First-principles data

[r²SCAN+rVV10 with HSE06 band edges] kesterite Ag₂ZnSnTe₄, tin vacancy defect (remark: further charges may be stable): E(+2/0) - E_VBM = 0.15 eV, E_CBM - E(+2/0) = 0.73 eV, E(0/-1) - E_VBM = 0.58 eV, E_CBM - E(0/-1) = 0.30 eV, E(-1/-2) - E_VBM = 0.74 eV, E_CBM - E(-1/-2) = 0.14 eV
[r²SCAN+U] NaMn(SO₄)₂ (C2/m): energy above the hull (EAH) = 0.0 meV/atom, mass per unit volume = 3.07 g cm⁻³
[r²SCAN+rVV10] film of AlF₃ (112̄0) on Au (110) (remark: an idealized interface; this method failed its lab check): inverse interfacial capacitance density at fixed ionic positions = 5.2 m²/F, frozen-ion interfacial contribution to the equivalent oxide thickness = 1.8 Å
[r²SCAN] AmHP4O12 (P-1): average partial charge on americium by Bader partitioning = 2.33 e, average partial charge on hydrogen by Bader partitioning = 0.68 e, average partial charge on phosphorus by Bader partitioning = 3.89 e, average partial charge on oxygen by Bader partitioning = -1.55 e
[r²SCAN+rVV10 with HSE06 band edges] Cm B4C(010) on R-3 Zn2SiO4(11-20): valence band lineup (film measured from the substrate) = 1.94 eV, conduction band lineup (film measured from the substrate) = 0.87 eV
[HSE06 + spin-orbit coupling] silver monofluorophosphate (Ag₂PO₃F) (C2/c), n-type conduction: thermopower at 300 K for a doping level of 1e+18 cm⁻³ = -401 μV K⁻¹, thermopower at 300 K for a doping level of 1e+19 cm⁻³ = -210 μV K⁻¹, thermopower at 300 K for a doping level of 1e+20 cm⁻³ = -67 μV K⁻¹
[r²SCAN+rVV10] Fm-3m Al(100) on R-3m KPrS2(10-14), fit 2 (remark: this method failed a lab check: work of separation): separation work = 0.588 J/m²
[LDA (VWN)] ordered GaSb₀.₇₅P₀.₂₅ (P4̄3m): electronic density of states near the Fermi level (within about 0.4 eV) = 0.066 states/eV per atom